First-principles data

LaCoRh<sub>2</sub>B (space group P4/mmm, tetragonal)
functional: r2SCAN meta-GGA
avg. Bader charge (La): 1.42 e
avg. Bader charge (Co): 0.01 e
avg. Bader charge (Rh): -0.56 e
avg. Bader charge (B): -0.32 e